Formula & Symmetry & Theory & Magnetic moment [μB/formula unit] \\
\hline
Cs$_{3}$Cu$_{2}$NpBr$_{9}$ & P$\bar{3}$m1, #164 & r2SCAN+U+rVV10 & 3.0 \\
HgCd$_{2}$Te$_{3}$ & Cmc2$_{1}$, #36 & r2SCAN+rVV10 & 0.00 \\